Calculated properties

The (631) surface of Ta4Nb4Ru (I4/mmm) was studied in r2SCAN+rVV10, where its surface energy per unit area equals 3.14 J m-2. The (100) surface plane of Cd3 O4 Sr1 (Imm2) was studied in r²SCAN, where its surface energy per unit area equals 0.72 J m-2. The (0001) surface plane of Ga2 In3 O8 Rb1 (R-3m) was studied in r²SCAN (remark: may be polar), where its surface energy per unit area equals 1.97 J m-2. The (110) surface plane of Ge1 Hg1 K2 Se4 (I-42m) was studied in r²SCAN (remark: may be polar), where its surface energy per unit area equals 0.73 J m-2. The (10-10) surface of WCoGe (P-62m) (5.2 Å film) was studied in MACE-MPA-0 (machine-learned potential), where its surface energy per unit area equals 2.25 J m-2. The (010) surface plane of Fe11 V1 Y1 (Imm2) was studied in r²SCAN, where its surface energy per unit area equals 2.26 J m-2. Within r²SCAN, the (10-10) surface plane of B12 H12 Sr1 (P31c) (terminated by H over half a plane of H, BH and BH) is found to have a surface energy per unit area of 0.16 J m-2. Within r²SCAN, the (01-12) surface of Ba2LaAs2Br (P-3m1) is found to have a surface energy per unit area of 0.40 J m-2.